We ran GGA-PBEsol on YSn3As4 in Pm-3m and found that its volume of the unit cell is 190.3 Å³ and its number of atoms in the cell is 8.
We ran r²SCAN on Ta₂NbHfN₄ in Pmm2, No. 25 and found that its unit cell volume (8 atoms) is 88.42 Å³.